DFT results

Calculations on tetragonal WFePd6 [P4/mmm, tetragonal] with DFT-r2SCAN yield a cell volume V of 117.4 Å³, a number of formula units Z of 1 and a volume per atom of 14.67 Å³. Calculations on K3Na3Sb2 [Cm] with DFT-PBEsol yield a unit cell volume (16 atoms) of 557.9 Å³. Calculations on tetragonal ZrIr2 [I41/amd, tetragonal] with DFT-PBEsol yield a unit cell volume of 381.5 Å³ and a number of formula units Z of 8. With r2SCAN+D3(BJ), we obtain for trigonal Fr2KBr3 [P-3m1, trigonal] a unit cell volume of 270.1 Å³ and a number of formula units Z of 1. Calculations on hexagonal HfPdGa [P-62m, hexagonal] with OFR2 yield a cell volume (9 atoms) of 150.4 Å³ and a volume per atom of 16.71 Å³. Calculations on orthorhombic BaGa2Te2Se2 [Cccm, orthorhombic] with r2SCAN+rVV10 yield a cell volume V (Z = 4) of 899.9 Å³ and a volume per atom of 32.14 Å³. Calculations on monoclinic ordered Ga0.25Al0.75As0.5P0.25Sb0.25 [Cm, monoclinic] with DFT-HSE06 yield a cell volume V of 380.2 Å³, a number of atoms in the cell of 16 and a volume per atom of 23.76 Å³. With rev-vdW-DF2, we obtain for hexagonal NiBNP [P-6m2, hexagonal] a cell volume (4 atoms) of 54.75 Å³ and a volume per atom of 13.69 Å³.